{"formula": "B6AsN5", "sg": "P31m, no. 157", "xc": "r2SCAN", "unit-cell volume [Å³]": 84.99, "number of atoms in the cell": 12}
{"formula": "ordered BaSrTiTe3.5Se0.5", "sg": "P1, no. 1", "xc": "HSE06", "conventional cell volume [Å³]": 510.5, "number of atoms in the cell": 14}
{"formula": "CuAl2-type Zr2Ni", "xc": "r2SCAN", "cell volume V [Å³]": 219.3, "number of formula units Z": 4}
{"formula": "Na2LiSi3", "sg": "C2/c, no. 15", "xc": "r2SCAN", "conventional cell volume (Z = 16) [Å³]": 2098}
{"formula": "Zr3Cu", "sg": "Pm-3m, no. 221", "xc": "PET-OMat-S (machine-learned potential)", "unit cell volume [Å³]": 80.36, "number of atoms in the cell": 4}
{"formula": "Sn2Te5", "sg": "P1, no. 1", "xc": "r²SCAN+rVV10", "unit cell volume [Å³]": 234.9, "number of formula units Z": 1}
{"formula": "CoSn", "sg": "C2/m", "xc": "r2SCAN", "volume of the unit cell [Å³]": 264.0, "number of atoms in the cell": 16}
{"formula": "GeZr2O6", "sg": "Cm", "xc": "SevenNet-0+D3(BJ) (machine-learned potential)", "volume of the unit cell [Å³]": 228.3, "number of atoms in the cell": 18}